r²SCAN run on antifluorite K2O (Fm-3m) finished: cell volume V (12 atoms) = 258.7 Å³
r²SCAN run on IrCo2Ni2Al5 (#99) finished: cell volume V (Z = 1) = 120.1 Å³, volume per atom = 12.01 Å³